According to r2SCAN+rVV10, monoclinic BaInCl3 (P21/m) has an energy above hull of 60 meV/atom, a cohesive energy of 3.92 eV/atom and a density of 3.77 g/cm³. At the r2SCAN+U level, monoclinic V(SeO3)2 (P21/c) shows an energy above hull of 0.0 meV/atom and a density of 3.75 g/cm³.